Calculated properties

Within r2SCAN+rVV10, P63/mmc Os(10-10) on I4/mmm Sr4As2O(110) is found to have a shortest distance across the interface of 2.56 Å and an interface dipole Δ of 4.29 eV.
Within r2SCAN+rVV10, P3221 SiO2(10-10) on Pnma YFeO3(110) is found to have a shortest distance across the interface of 1.66 Å.
Within r2SCAN+rVV10, Pm-3m Ti3InN(111) on P312 SrGeTeO6(0001) is found to have a shortest distance across the interface of 3.14 Å and an interface dipole Δ of 1.29 eV.
a rhombohedral Ni<sub>3</sub>Se<sub>2</sub> (10-11)/tetragonal TaP (001) stack was studied in r2SCAN+rVV10, where its shortest distance across the interface equals 2.44 Å.
an orthorhombic ZrPtGe (001)/tetragonal ZnF<sub>2</sub> (110) stack was studied in r2SCAN+rVV10, where its shortest distance across the interface equals 2.22 Å and its interface dipole Δ equals -0.554 eV.
Within r2SCAN+rVV10, a fcc Cu (100)/yellow TlI (010) stack is found to have a shortest distance across the interface of 2.68 Å and an interface dipole Δ of 0.975 eV.
Pm-3m ThTe(100) on Pm-3m BaZrO3(100) was studied in r2SCAN+rVV10, where its shortest distance across the interface equals 2.19 Å and its interface dipole Δ equals 1.55 eV.
Within r2SCAN+rVV10, a tetragonal Pb<sub>2</sub>ZrTiO<sub>6</sub> (100) [perovskite (110)]/cubic Si (100) stack is found to have a shortest distance across the interface of 1.66 Å.